Calculated properties

r2SCAN gives Zn3GaN3 in P21/c a unit cell volume (28 atoms) of 325.1 Å³.
rVV10 predicts that C₆H₆O₇ in P2₁2₁2₁, orthorhombic has a conventional cell volume of 707.9 Å³ and a number of formula units Z of 4.
r2SCAN gives IrRuZr₂B₄ in Pmn2₁, orthorhombic a conventional cell volume of 184.5 Å³ and a number of atoms in the cell of 16.
HSE06 predicts that La2LuScO6 in P21/c has a conventional cell volume of 279.2 Å³, a number of formula units Z of 2 and a volume per atom of 13.96 Å³.
r2SCAN gives Mg₈GdSr₆BaO₁₆ in Pm, monoclinic a volume of the unit cell of 445.8 Å³ and a number of formula units Z of 1.
HSEsol+SOC predicts that AuCuTe₂ in P3m1, trigonal has a unit cell volume (Z = 1) of 104.4 Å³.
PBEsol gives Hf2TaC3 in P-3m1 a unit-cell volume of 70.46 Å³, a number of atoms in the cell of 6 and a volume per atom of 11.74 Å³.
PBEsol predicts that Ga₃PAsSb in P3m1, trigonal has a volume of the conventional unit cell of 142.2 Å³ and a number of atoms in the cell of 6.
PBEsol predicts that In4CO4 in Cmc21 has a unit cell volume (Z = 4) of 665.1 Å³.
r2SCAN predicts that SnZrSi₂O₇ in C2, monoclinic has a unit cell volume (Z = 2) of 281.2 Å³.
r2SCAN predicts that L21 SnCrRu₂ has a cell volume V (Z = 4) of 237.3 Å³.
PBE gives cubic sodium borohydride in F4̄3m, cubic a volume of the unit cell of 233.2 Å³ and a number of atoms in the cell of 24.